Computed values

Compound  Space group  Theory  γ_surf [J/m^2]
TaNb₁₂In₃ (100) surface  Pmmm  r2SCAN meta-GGA  2.16
LuYS₃ (101) surface  Pnma  r2SCAN+rVV10  0.95